Computed values

1. Ag3FeBr6 (P21), 57Fe Mössbauer spectrum: r2SCAN+rVV10 isomer shift at Fe nuclei relative to bcc Fe 0.37 mm/s, QS(Fe) -0.29 mm/s, Fe-site V_zz -1.70 ×10²¹ V/m², (V_xx − V_yy)/V_zz at the Fe site 0.39, sphere-integrated spin moment of Fe 3.73 Bohr magnetons